First-principles data

Calculations on orthorhombic NbW5 (Cmmm) with PET-OMat-S (machine-learned potential) yield a unit cell volume of 197.6 Å³ and a number of formula units Z of 2.
Calculations on tetragonal HgCd4SeTe4 (I4mm) with r²SCAN+rVV10 yield a volume of the conventional unit cell of 534.9 Å³, a number of formula units Z of 2 and a volume per atom of 26.75 Å³.
With GGA-PBE, we obtain for orthorhombic CuAgO (Cmme) a cell volume V (Z = 4) of 190.1 Å³.
Calculations on Cu3POSe3 (Cm) with r²SCAN yield a unit cell volume (16 atoms) of 302.1 Å³.
With r²SCAN, we obtain for trigonal ZrZnN (P3m1) a volume of the unit cell (6 atoms) of 88.38 Å³.
With r²SCAN, we obtain for Cr2SbO6 (P42/mnm) a cell volume V of 185.0 Å³ and a number of atoms in the cell of 18.
With r²SCAN, we obtain for orthorhombic CuAu3 (Pmmn) a cell volume V (8 atoms) of 129.4 Å³.
Calculations on triclinic Fe17CoMg6O31N (P1) with r²SCAN yield a unit cell volume of 595.8 Å³ and a number of atoms in the cell of 56.
Calculations on cubic Al4LaY (F-43m) with r²SCAN yield a cell volume V (Z = 4) of 512.7 Å³ and a volume per atom of 21.36 Å³.
With MACE-MPA-0 (machine-learned potential), we obtain for SiAs2O7 (P21/c) a unit cell volume of 225.1 Å³, a number of atoms in the cell of 20 and a volume per atom of 11.25 Å³.
With GGA-PBE, we obtain for CdHF (F-43m) a unit cell volume (12 atoms) of 156.6 Å³ and a volume per atom of 13.05 Å³.
Calculations on trigonal Sc2BN3 (P-3m1) with MACE-MPA-0 (machine-learned potential) yield a volume of the conventional unit cell (6 atoms) of 57.94 Å³.
With r²SCAN, we obtain for monoclinic CrP4 (chromium tetraphosphide) (C2/m) a unit cell volume of 161.9 Å³, a number of atoms in the cell of 10 and a volume per atom of 16.19 Å³.
With LDA, we obtain for orthorhombic TaRb3Se2Po2 (Fmm2) a cell volume of 1193 Å³, a number of atoms in the cell of 32 and a volume per atom of 37.28 Å³.
With BLYP, we obtain for rhombohedral GeSi3 (R-3m) a volume of the conventional unit cell (hexagonal axes) of 540.3 Å³, a number of formula units Z of 6 and a volume per atom of 22.51 Å³.
Calculations on orthorhombic Tl2Au3Te2 (Pmmn) with r²SCAN+rVV10 yield a conventional cell volume of 385.7 Å³ and a number of atoms in the cell of 14.
With r²SCAN+D4, we obtain for H2S3O4Cl8 (C2) a volume of the conventional unit cell (34 atoms) of 788.5 Å³ and a volume per atom of 23.19 Å³.
Calculations on NaBaW2O6 (P4/mmm) with r²SCAN yield a unit cell volume (10 atoms) of 124.7 Å³.
With r²SCAN, we obtain for orthorhombic Fe2TlS2 (Cmcm) a unit-cell volume of 392.6 Å³ and a number of formula units Z of 4.
With GFN1-xTB (tight binding), we obtain for SnSi3Ge4 (P-43m) a cell volume V (8 atoms) of 192.6 Å³.
With BLYP, we obtain for tetragonal Cu4O3 (I41/amd) a volume of the conventional unit cell (Z = 4) of 361.2 Å³.
Calculations on AuPdZn2 (Fm-3m) with r²SCAN yield a cell volume V (Z = 4) of 235.5 Å³.
Calculations on tetragonal TaZr5Si4 (P4/m) with PET-OMAD-S (machine-learned potential) yield a unit cell volume (10 atoms) of 177.2 Å³.
With r²SCAN, we obtain for tetragonal TcTa2C2 (P4/nmm) a unit cell volume (Z = 2) of 118.7 Å³ and a volume per atom of 11.87 Å³.
With r²SCAN, we obtain for monoclinic CuCs4O3 (C2/m) a volume of the conventional unit cell of 889.9 Å³ and a number of formula units Z of 4.
Calculations on monoclinic ordered ZrSe0.25S0.75 (C2) with GGA-PBEsol yield a volume of the conventional unit cell of 284.2 Å³ and a number of atoms in the cell of 16.
With r²SCAN, we obtain for MgCdZn4S2Se4 (P1) a unit-cell volume (Z = 1) of 276.9 Å³.
Calculations on stannite copper zinc tin sulfide with r²SCAN yield a unit cell volume of 317.0 Å³, a number of atoms in the cell of 16 and a volume per atom of 19.81 Å³.
With MACE-MPA-0 (machine-learned potential), we obtain for orthorhombic NiPtSi2 (Pmn21) a cell volume V of 110.4 Å³ and a number of formula units Z of 2.
With r²SCAN, we obtain for orthorhombic Al4Ga3Sb7 (Imm2) a unit cell volume (Z = 2) of 817.3 Å³ and a volume per atom of 29.19 Å³.
With r²SCAN, we obtain for KAg3GaTa3O12 (R-3) a volume of the unit cell (hexagonal axes) of 701.4 Å³ and a number of atoms in the cell of 60.
Calculations on rhombohedral Ga2Bi2Se3Te3 (R3m) with rev-vdW-DF2 yield a cell volume (hexagonal axes, 30 atoms) of 840.9 Å³.